Calculated properties

Task: estimate the LDA result for a freestanding sheet of rhombohedral SnHgSe2 (R3m) (2 layers).
Answer: cleavage energy 0.33 J/m2

Task: estimate the rVV10 result for a freestanding sheet of trigonal FeC6Sn2N6 (P-3) (1 layer).
Answer: cleavage energy 0.47 J/m2

Q: What does r²SCAN+D3(BJ) give for a freestanding sheet of monoclinic ordered HfS1.75Se0.25 (Cm) (2 layers)?
A: The cleavage energy is 0.35 J/m2.

Task: estimate the rVV10 result for a freestanding sheet of orthorhombic GeSbTe (Pnna) (2 layers).
Answer: cleavage energy 0.42 J/m2

Task: estimate the r²SCAN+rVV10 result for a freestanding sheet of trigonal PbI2 (P3m1) (2 layers).
Answer: cleavage energy 0.19 J/m2

Q: What does rVV10 give for a freestanding sheet of rhombohedral LuH2Br (R-3m) (2 layers)?
A: The cleavage energy is 0.33 J/m2.

Task: estimate the r²SCAN+D3(BJ) result for a freestanding sheet of hexagonal TiTe2 (P63mc) (2 layers).
Answer: cleavage energy 0.42 J/m2

Task: estimate the rVV10 result for a freestanding sheet of monoclinic Sb6S4Te5 (Cm) (2 layers).
Answer: cleavage energy 0.40 J/m2

Q: What does rev-vdW-DF2 give for a freestanding sheet of monoclinic NbMoS4 (Cm) (1 layer)?
A: The cleavage energy is 0.45 J/m2.

Task: estimate the r²SCAN+D3(BJ) result for a freestanding sheet of 1T-HfTe2 (3 layers).
Answer: cleavage energy 0.36 J/m2

Q: What does rVV10 give for a freestanding sheet of monoclinic WSnS2Te2 (Cm) (1 layer)?
A: The cleavage energy is 0.45 J/m2.

Q: What does SevenNet-0+D3(BJ) (machine-learned potential) give for a freestanding sheet of monoclinic Bi2Sb4SeTe8 (C2/m) (2 layers)?
A: The cleavage energy is 0.42 J/m2.

Task: estimate the HSE06+D3 result for a freestanding sheet of trigonal InSnSe3 (P-31m) (2 layers).
Answer: cleavage energy 0.19 J/m2

Q: What does PET-OMAD-S+D3(BJ) (machine-learned potential) give for a sheet of HfZrS4 (C2/c) (1 layer)?
A: The cleavage energy is 0.67 J/m2.

Task: estimate the r²SCAN+D3(BJ) result for a freestanding sheet of monoclinic In8TeS2Se5 (Pm) (1 layer).
Answer: cleavage energy 0.26 J/m2

Task: estimate the MACE-MPA-0+D3(BJ) (machine-learned potential) result for a freestanding sheet of monoclinic ordered GaSe0.5S0.5 (Pm) (2 layers).
Answer: cleavage energy 0.35 J/m2

Task: estimate the rVV10 result for a sheet of SbSeCl (R-3m) (5 layers).
Answer: cleavage energy 0.33 J/m2

Q: What does SevenNet-l3i5+D3(BJ) (machine-learned potential) give for a freestanding sheet of monoclinic Sr2SnI6 (C2/m) (2 layers)?
A: The cleavage energy is 0.18 J/m2.

Q: What does SevenNet-l3i5+D3(BJ) (machine-learned potential) give for a sheet of CBiO3 (R-3m) (2 layers)?
A: The cleavage energy is 0.47 J/m2.

Q: What does vdW-DF2 give for a sheet of MgSnGe2O6 (R3) (2 layers) (remark: doubtful: this method may have relaxed the cell to another structure than the given one)?
A: The cleavage energy is 0.30 J/m2.

Task: estimate the HSE06+D3 result for a sheet of AsSBr (P21/m) (2 layers).
Answer: cleavage energy 0.18 J/m2

Q: What does r²SCAN+D3(BJ) give for a sheet of Li2HOCl (P4mm) (2 layers)?
A: The cleavage energy is 1.37 J/m2.

Q: What does MACE-MPA-0+D3(BJ) (machine-learned potential) give for a freestanding sheet of triclinic SiAsS (P-1) (1 layer)?
A: The cleavage energy is 0.30 J/m2.

Task: estimate the rVV10 result for a freestanding sheet of trigonal Mn2NiO8 (P-3) (3 layers).
Answer: cleavage energy 0.34 J/m2

Task: estimate the SevenNet-0+D3(BJ) (machine-learned potential) result for a freestanding sheet of monoclinic Pd2GeO6 (C2/m) (1 layer).
Answer: cleavage energy 0.21 J/m2

Q: What does r²SCAN+D3(BJ) give for a freestanding sheet of monoclinic ZrTaSn2Se8 (P2/m) (1 layer)?
A: The cleavage energy is 0.32 J/m2.

Q: What does PET-OMat-S+D3(BJ) (machine-learned potential) give for a freestanding sheet of trigonal Mg2VI6 (P-31m) (1 layer)?
A: The cleavage energy is 0.23 J/m2.

Task: estimate the r²SCAN+D3(BJ) result for a freestanding sheet of tetragonal Nb2Se (P4/nmm) (2 layers).
Answer: cleavage energy 0.72 J/m2

Q: What does rVV10 give for a freestanding sheet of trigonal Zr3S5Te (P31m) (3 layers)?
A: The cleavage energy is 0.36 J/m2.

Task: estimate the rev-vdW-DF2 result for a freestanding sheet of trigonal PtPdTe3S (P3m1) (2 layers).
Answer: cleavage energy 0.85 J/m2

Q: What does SevenNet-l3i5+D3(BJ) (machine-learned potential) give for a freestanding sheet of monoclinic WMoS2Se2 (C2/m) (1 layer)?
A: The cleavage energy is 0.54 J/m2.

Task: estimate the rVV10 result for a freestanding sheet of monoclinic HfSbSe4 (C2/m) (1 layer).
Answer: cleavage energy 0.39 J/m2